[SevenNet-0 (machine-learned potential)] SrGe2 (I41/amd): unit cell volume (12 atoms) = 317.7 Å³, volume per atom = 26.47 Å³
[MACE-MPA-0 (machine-learned potential)] CaMgRu2O6 (P312) (remark: not the ground state): unit cell volume = 125.2 Å³, number of formula units Z = 1, volume per atom = 12.52 Å³